First-principles data

We ran PBEsol on SnPb3 (R3m) and found that its volume of the unit cell (hexagonal axes) is 951.3 Å³ and its number of formula units Z is 6. When tetragonal Ti2Ir5Rh (I4/mmm) is calculated with PET-MAD-S 1.6 (machine-learned potential), the cell volume V (16 atoms) is 228.4 Å³. We ran r2SCAN on orthorhombic MoRhP (Pnma) and found that its unit cell volume is 162.6 Å³ and its number of formula units Z is 4. We ran PBEsol on tetragonal In4BiSb2Se (I-42m) and found that its cell volume V is 563.3 Å³, its number of atoms in the cell is 16 and its volume per atom is 35.21 Å³. We ran r2SCANh on Ag5Cu3S4 (P2/m) and found that its cell volume (Z = 1) is 238.4 Å³. We ran PET-OMat-S (machine-learned potential) on monoclinic Ga2AlNAs2 (Cm) and found that its cell volume is 226.1 Å³, its number of formula units Z is 2 and its volume per atom is 18.84 Å³. We ran LDA on hexagonal Na2Pd3B (P6/mmm) and found that its volume of the unit cell is 198.5 Å³ and its number of atoms in the cell is 12. We ran r2SCAN on LiTi2In3 (P4/mmm) and found that its unit-cell volume is 112.1 Å³ and its number of atoms in the cell is 6. We ran PBE on orthorhombic Ga2B2SbP3 (Fmm2) and found that its conventional cell volume (Z = 4) is 562.1 Å³ and its volume per atom is 17.56 Å³. When tetragonal Ba2Li2STeF2 (P4mm) is calculated with rev-vdW-DF2, the cell volume V is 176.0 Å³ and the number of atoms in the cell is 8. When cubic K3Y2(AsO4)3 (Ia-3d) is calculated with HSE06, the volume of the conventional unit cell is 2363 Å³ and the number of formula units Z is 8. When cubic CoGaGe (F-43m) is calculated with HSE06, the unit cell volume (Z = 4) is 173.1 Å³ and the volume per atom is 14.43 Å³. When Fe2Rh5Ge (Pbam) is calculated with r2SCAN, the cell volume (16 atoms) is 217.8 Å³ and the volume per atom is 13.61 Å³. When rock-salt LaSb (Fm-3m) is calculated with PBEsol, the conventional cell volume is 268.6 Å³, the number of formula units Z is 4 and the volume per atom is 33.58 Å³. We ran r2SCAN on stannite Cu2ZnSiS4 and found that its conventional cell volume (16 atoms) is 286.1 Å³ and its volume per atom is 17.88 Å³. When tetragonal CeNi2Ge2 (I4/mmm) is calculated with PET-OMat-S (machine-learned potential), the unit cell volume (10 atoms) is 167.1 Å³ and the volume per atom is 16.71 Å³.